Simulation summary

1. HfSiO4 (I41/amd), Ge migration by the interstitial mechanism, zircon-type, charge 0: r²SCAN (remark: The lowest form's or the saddle's largest moves, in the smaller cell and then in HSE06, add up to over 0.8 Å, so HSE06's value is less sure) Em along [0 0 1] 0.44 eV, activation barrier for 3D migration (upper bound) 1.35 eV